| formula | space group | functional | result |
|---|---|---|---|
| Au₂Zn₂In | I4/mmm, #139 | DFT (r2SCAN) | imaginary part of the interband dielectric function at 0.5 eV 69; imaginary part of the interband dielectric function at 0.75 eV 65; imaginary part of the interband dielectric function at 1 eV 68; imaginary part of the interband dielectric function at 1.25 eV 34; imaginary part of the interband dielectric function at 1.5 eV 27; imaginary part of the interband dielectric function at 2 eV 21 |
| F-43m CdTe(111)B on Pnma SrCaSn(100) | - | r2SCAN+rVV10 | interfacial work of separation 1.19 J/m2; shortest interfacial contact distance 2.83 angstrom; interfacial dipole 1.94 eV |